Calculated properties

NaLiTa$_2$S$_4$ (P$\bar{3}$m1) by optB88-vdW → volume of the conventional unit cell 135.2 Å³, number of formula units Z 1
Ni$_2$AgSn (P6$_3$/mmc) by HSEsol → unit cell volume 117.3 Å³, number of formula units Z 2, volume per atom 14.67 Å³
Na$_3$LiPb$_3$O$_8$ (R$\bar{3}$m) by r²SCAN → volume of the unit cell (hexagonal axes) 604.8 Å³, number of atoms in the cell 45
SnMoS$_4$ (R3m) by rVV10 → conventional cell volume (hexagonal axes, 18 atoms) 373.8 Å³
silica (SiO$_2$) (P6$_2$22) by MACE-MPA-0+D3(BJ) (machine-learned potential) → unit cell volume (Z = 3) 124.3 Å³, volume per atom 13.81 Å³
Y$_2$Co$_3$Ru$_3$B$_4$ (P6/mmm) by r²SCAN → volume of the conventional unit cell (Z = 1) 143.3 Å³
ordered Zr$_{0.5}$Ti$_{0.5}$S$_2$ (P$\bar{4}$m2) by PET-OMat-S (machine-learned potential) → volume of the conventional unit cell (6 atoms) 118.3 Å³
SnPb$_5$Si$_4$Ge$_2$ (Cm) by MACE-MPA-0 (machine-learned potential) → cell volume V 723.3 Å³, number of atoms in the cell 24
potassium tetraborate (K$_2$B$_4$O$_7$) (P$\bar{1}$) by MACE-MPA-0 (a learned potential that was trained on PBE), at its own relaxed structure and not DFT's → unit cell volume 656.8 Å³, number of formula units Z 4
Tb$_2$Pt$_2$Sn (P4/mbm) by PBE → volume of the unit cell (Z = 2) 224.6 Å³
Ba$_2$ZnS$_3$ (Pnma) by r²SCAN+rVV10 → unit cell volume (Z = 4) 632.6 Å³, volume per atom 26.36 Å³
MgPb$_3$S$_3$Se (Amm2) by r²SCAN → unit cell volume 404.3 Å³, number of atoms in the cell 16, volume per atom 25.27 Å³
CaSc$_4$Zn$_5$ (P4/mmm) by r²SCAN → volume of the unit cell (10 atoms) 194.5 Å³
LaBiZnO$_4$ (P$\bar{1}$) by r²SCAN+rVV10 → unit cell volume (Z = 2) 260.8 Å³
Na$_2$MoReO$_6$ (P2$_1$/c) by r²SCAN+U → volume of the unit cell 228.2 Å³, number of atoms in the cell 20
TlCd$_2$SbTe$_4$ (R$\bar{3}$m) by r²SCAN+rVV10 → volume of the conventional unit cell (hexagonal axes) 828.2 Å³, number of formula units Z 3